Computed values

Crystal  Space group  Case  Functional  Remark  Result
monoclinic VNiO₄  P2/c  at the lattice parameters of FeVO₄  PBEsol+DMFT  -  largest lasting moment of a d shell in the paramagnet 1.019 μB; largest instantaneous moment of a d shell 1.494 μB; mass enhancement of the quasiparticles 3.071
tetragonal GaCo₂Ti  I4/mmm  -  PBEsol+DMFT  -  largest lasting moment of a d shell in the paramagnet 0.375 μB; largest instantaneous moment of a d shell 1.577 μB; mass enhancement of the quasiparticles 1.709
cubic InCuC₄N₄  P4̄3m  -  PBEsol+DMFT  -  largest lasting moment of a d shell in the paramagnet 0.005 μB; largest instantaneous moment of a d shell 0.325 μB
trigonal Ir₂Fe  P3̄m1  -  PBEsol+DMFT  -  largest lasting moment of a d shell in the paramagnet 1.775 μB; largest instantaneous moment of a d shell 2.399 μB; mass enhancement of the quasiparticles 2.800
VFeGaC  P-3m1  -  PBEsol+DMFT  -  largest lasting moment of a d shell in the paramagnet 0.946 μB; largest instantaneous moment of a d shell 1.895 μB; mass enhancement of the quasiparticles 2.108
monoclinic Mn₂TiTe₆  C2/m  -  PBEsol+DMFT  -  largest lasting moment of a d shell in the paramagnet 2.899 μB; largest instantaneous moment of a d shell 3.177 μB
orthorhombic FeMnGe₂  Cmmm  -  PBEsol+DMFT  -  largest lasting moment of a d shell in the paramagnet 0.665 μB; largest instantaneous moment of a d shell 2.018 μB; mass enhancement of the quasiparticles 1.599
FeCoNi2  P-3m1  (11-20) surface, 3.7 Å film  PBEsol+DMFT  -  largest lasting moment of a d shell in the paramagnet 2.745 μB; largest instantaneous moment of a d shell 2.892 μB
trigonal Co₂Ge₂Si  P3̄m1  -  PBEsol+DMFT  -  largest lasting moment of a d shell in the paramagnet 0.080 μB; largest instantaneous moment of a d shell 1.323 μB; mass enhancement of the quasiparticles 1.206
MnCo4Al5  P4/mmm  +1.5% uniaxial strain along [100]  PBEsol+DMFT  -  largest lasting moment of a d shell in the paramagnet 1.996 μB; largest instantaneous moment of a d shell 2.592 μB
Ti4Cu2O  Fd-3m  H substituting for O, 1 in 4  PBEsol+DMFT  -  largest lasting moment of a d shell in the paramagnet 0.487 μB; largest instantaneous moment of a d shell 1.692 μB
rhombohedral FeZr₃Se₆  R3̄  -  PBEsol+DMFT  -  largest lasting moment of a d shell in the paramagnet 2.808 μB; largest instantaneous moment of a d shell 2.918 μB
tetragonal CoS  P4/nmm  -  PBEsol+DMFT  -  largest lasting moment of a d shell in the paramagnet 0.280 μB; largest instantaneous moment of a d shell 1.503 μB; mass enhancement of the quasiparticles 1.442
hexagonal AlCr₂HfC₂  P6₃/mmc  -  PBEsol+DMFT  -  largest lasting moment of a d shell in the paramagnet 1.138 μB; largest instantaneous moment of a d shell 2.224 μB; mass enhancement of the quasiparticles 2.329
AgCrTe2  Cm  -  PBEsol+DMFT  not the ground state  largest lasting moment of a d shell in the paramagnet 3.448 μB; largest instantaneous moment of a d shell 3.644 μB
VCrMnGe  F-43m  neutral Cr-on-V antisite, 32-atom cell  PBEsol+DMFT  -  largest lasting moment of a d shell in the paramagnet 0.837 μB; largest instantaneous moment of a d shell 2.151 μB
cubic Fe₇Ta  Fm3̄m  at the lattice parameters of TaPd₇  PBEsol+DMFT  -  largest lasting moment of a d shell in the paramagnet 2.556 μB; largest instantaneous moment of a d shell 2.801 μB
FePt3Pd12  P4/mmm  -  PBEsol+DMFT  -  largest lasting moment of a d shell in the paramagnet 3.111 μB; largest instantaneous moment of a d shell 3.216 μB
tetragonal FeCd₄OSe₄  I4̄  -  PBEsol+DMFT  -  largest lasting moment of a d shell in the paramagnet 3.434 μB; largest instantaneous moment of a d shell 3.493 μB
LiCo2SbSe4  I-42m  -1.5% biaxial strain in the (001) plane, other dimensions held  PBEsol+DMFT  -  largest lasting moment of a d shell in the paramagnet 1.140 μB; largest instantaneous moment of a d shell 1.734 μB; mass enhancement of the quasiparticles 2.735
TaTi2Se6  C2/m  -  PBEsol+DMFT  -  largest lasting moment of a d shell in the paramagnet 0.113 μB; largest instantaneous moment of a d shell 1.494 μB; mass enhancement of the quasiparticles 1.093
Zr2Ta3Cr  R-3m  -  PBEsol+DMFT  -  largest lasting moment of a d shell in the paramagnet 0.638 μB; largest instantaneous moment of a d shell 2.044 μB; mass enhancement of the quasiparticles 1.159
tetragonal Mo₂WTa₃  P4/mmm  -  PBEsol+DMFT  -  largest lasting moment of a d shell in the paramagnet 0.087 μB; largest instantaneous moment of a d shell 1.728 μB; mass enhancement of the quasiparticles 1.041
rhombohedral Co₂Ir₂Ru₃  R3̄m  -  PBEsol+DMFT  -  largest lasting moment of a d shell in the paramagnet 0.572 μB; largest instantaneous moment of a d shell 1.594 μB; mass enhancement of the quasiparticles 1.525